Computed values

When Sr₃Mn₂O₆ (I4/mmm, No. 139) is calculated with r2SCAN, the magnetic moment per formula unit is 0.00 μB.